Simulation summary

When F-43m CdSe(100) on P212121 As2O5(100) is calculated with r2SCAN+rVV10, the smallest cross-interface atomic separation is 2.08 Å.

We ran DFT-r2SCAN on La8RuIrPt2 (P2/m) and found that its Fermi-level density of states g(E$_F$) in the presence of SOC is 0.82 per eV per atom and its SOC-corrected cohesive energy is 5.11 eV per atom.

We ran DFT-r2SCAN on Nb2Ni9Zn (P4/mmm) and found that its interband ε$_2$ at 3 eV is 23 and its interband ε$_2$ at 5 eV is 7.9.

When Cs3AgAuCl2Br3 (I4mm) is calculated with DFT-PBEsol (remark: doubtful: the cell and its end members may not have kept one structure), the energy relative to the composition-weighted average of Cs$_3$Ag$_2$Cl$_2$Br$_3$ and Cs$_3$Au$_2$Cl$_2$Br$_3$ in their I4/mmm forms is 0.680 meV/atom.

When Cu$_4$Al (#198) is calculated with r2SCAN + SOC (remark: The undoped crystal's own electrons and holes change the coefficient by 10 μV/K or more up to 10²¹ per cm³ at 300 K, up to 10²¹ at 600 K and up to 10²¹ at 900 K, and the second set's often at heavier doping and lower temperature too. Those values hang on the overlap, and on giving electrons and holes the same relaxation time. r2SCAN can close a real gap. HSE06 gives these bands no gap), the intrinsic carrier density at 300 K is 3.1e+21 cm^-3, the intrinsic carrier density at 600 K is 3.1e+21 cm^-3 and the intrinsic carrier density at 900 K is 3.1e+21 cm^-3.

We ran r2SCAN + SOC on CuBO$_2$ (#122) (remark: The undoped crystal's own electrons and holes change the coefficient by 10 μV/K or more up to 10¹⁹ per cm³ at 900 K, and the second set's often at heavier doping and lower temperature too. Those values, of which some even have their sign reversed, hang on the gap, and on giving electrons and holes the same relaxation time. r2SCAN usually makes a gap too narrow. HSE06 gives these bands a gap of 2.85 eV; The holes are so heavy that they may hop rather than move in bands, which the calculation assumes) and found that its intrinsic Seebeck coefficient at 900 K is -560 uV/K.

When PuH2CP2O6 (C2/m) is calculated with r2SCAN+U, the 2p orbital population per C atom (occupied states) is 3.6, the mean energy of the filled carbon 2p states measured from the valence band edge is -4.06 eV, the 3p orbital population per P atom (occupied states) is 1.2, the mean energy of the filled phosphorus 3p states measured from the valence band edge is -5.03 eV, the 2p orbital population per O atom (occupied states) is 4.9 and the mean energy of the filled oxygen 2p states measured from the valence band edge is -2.69 eV.

When amorphous In48Ga36Sn16 oxide is calculated with r2SCAN+rVV10 (remark: a learned potential made the glass; this method failed its lab check; its conductivities tend to be low), the thermal conductivity (Allen-Feldman, 300 K) is 0.790 W m-1 K-1 and the thermal diffusivity α at 300 K is 0.316 mm²/s.

When TaC (P63/mmc) is calculated with DFT-r2SCAN, the crystal density is 14.44 g/cm3, the signed distance to the hull of all other phases (positive above) is 18 meV/atom, the energy of cohesion is 8.45 eV per atom and the total density of states (TDOS) at E$_F$ is 0.33 per eV per atom. In experiments on TaC (Fm-3m), the cohesive energy is 391 kcal/mol. In experiments on TaC (NaCl type, Fm-3m), the density is 14.5 g/cm³ (X-ray density).

We ran SG4 on BaPtSn (#198) and found that its electronic DOS in a window of about ±0.4 eV centered on the Fermi energy is 0.328 states/eV per atom.

When Ca$_2$Pt$_3$Si$_5$ (#72) is calculated with DFT-r2SCAN, the interband ε$_2$ at 3 eV is 11 and the interband ε$_2$ at 5 eV is 8.2.

When Pt7Ga3 (C2/m) is calculated with DFT-r2SCAN, the Pt–Ga nearest-neighbor distance is 2.54 Å.

When Si$_{1-x}$Ge$_x$ (x = 0.90625)/Cd$_x$Mg$_{1-x}$S (x = 0.25) on GaAs(110) is calculated with HSE06 + SOC (remark: this method failed a lab check: barrier for electrons), the E$_c$(Cd$_{0.25}$Mg$_{0.75}$S) - E$_c$(Si$_{0.09375}$Ge$_{0.90625}$) is 0.0802 eV.

We ran DFT-r2SCAN on Ca$_2$RhF$_8$ (#12) and found that its n-type DOS effective mass is 7.4 m₀, its effective density of states at the conduction band edge at 300 K is 5e+20 cm^-3, its separation between the lowest conduction band and the next one of the same spin is 2.14 eV, its spin splitting between the conduction band edges is 1.90 eV, its hole effective mass m$_p$* is 20 m₀ and its valence band DOS mass is 14 m₀.

We ran r2SCAN+D3(BJ)-ATM on Ga$_2$Sc$_3$N$_5$ (#160) (at the lattice parameters of Ga$_2$Al$_3$N$_5$) and found that its average electronic part of the relative permittivity is 6.111, its orientationally averaged refractive index in the long-wavelength limit is 2.472 and its birefringence (n$_e$ − n$_o$) is -0.047.

When epsilon-Ag$_3$Sn is calculated with PBEsol + SOC, the a-axis plasma energy is 7.1 eV, the Drude plasma frequency along b is 6.4 eV and the Drude plasma energy ħω_p in the c direction is 6.0 eV.